Calculated properties

Task: estimate the G0W0@HSE06 with spin-orbit coupling result for Sn2Pb2CaBa in P-3m1 (start: HSE06).
Answer: class margin from G₀W₀ quasiparticle energies 0.68 eV